Calculated properties

Compound & Symmetry & Case & Theory & Lowest zone-centre optic mode frequency (negative when imaginary) [cm^-1] \\
\hline
tetragonal K2FeGeTe4 & I-42m, tetragonal & uniaxial strain ε = +0.5% along [001] & SevenNet-l3i5+D3(BJ) (machine-learned potential) & 37.87 \\